{"formula": "strontium platinum tin silicide (Sr2Pt6SnSi)", "sg": "C2/m, No. 12", "xc": "r²SCAN", "conventional cell volume [Å³]": 431.8, "number of formula units Z": 2}